{"compound": "baddeleyite (ZrO₂)", "system": "(C_O + Ta_Zr) complex", "method": "PBE0", "remark": "at or just beyond a band edge in HSE06", "transition level above valence band (-1/-2) [eV]": 5.67, "transition level below conduction band (-1/-2) [eV]": 0.30}
{"compound": "IrP₃O₉", "space_group": "P1̄", "system": "V_Ir defect, site 1a at 0 0 0", "method": "HSE06", "transition level above valence band (-2/-3) [eV]": 1.77, "transition level below conduction band (-2/-3) [eV]": 2.47}
{"compound": "Al₄₀O₆₀ glass", "system": "Mo_Al defect, mean over sites", "method": "r2SCAN", "remark": "the same calculation in HSE06 failed its lab check; a learned potential made the glass", "transition level above valence band (+3/+2) [eV]": 0.30, "transition level above valence band (+2/+1) [eV]": 1.66, "transition level above valence band (+1/0) [eV]": 2.53, "transition level above valence band (0/-1) [eV]": 4.09}
{"compound": "wurtzite GaN", "space_group": "P63mc", "system": "Fe on Ga's site next to Li on Ga's site", "method": "r2SCAN", "transition level above valence band (+1/0) [eV]": 0.14, "transition level above valence band (0/-1) [eV]": 0.41, "transition level above valence band (-1/-2) [eV]": 1.19}
{"compound": "petedunnite (CaZnSi2O6)", "space_group": "C2/c", "system": "interstitial H", "method": "HSE06", "transition level above valence band (+1/-1) [eV]": 4.51, "transition level below conduction band (+1/-1) [eV]": 1.66}
{"compound": "delafossite CuLaO₂", "space_group": "R3̄m", "system": "Cuᵢ defect", "method": "r²SCAN with HSE06 band edges", "remark": "further charges may be stable", "transition level above valence band (+1/0) [eV]": 2.70, "transition level below conduction band (+1/0) [eV]": 1.17, "transition level above valence band (0/-1) [eV]": 2.81, "transition level below conduction band (0/-1) [eV]": 1.05}
{"compound": "Ca₅SrO₆", "space_group": "C2/m", "system": "Li_Sr defect", "method": "r²SCAN with HSE06 band edges", "transition level above valence band (0/-1) [eV]": 0.92, "transition level below conduction band (0/-1) [eV]": 4.28}
{"compound": "zircon-type ScAsO4", "space_group": "I41/amd", "system": "Sc on As's site", "method": "HSE06", "transition level above valence band (+3/+2) [eV]": 1.61, "transition level below conduction band (+3/+2) [eV]": 4.39, "transition level above valence band (+2/+1) [eV]": 1.66, "transition level below conduction band (+2/+1) [eV]": 4.34}